First-principles data

DFT-HSE06 predicts that the Nb(Hf) defect in tetragonal HfO2 has a free-to-bound emission linewidth at room temperature (hole capture in charge state 0) of 0.69 eV.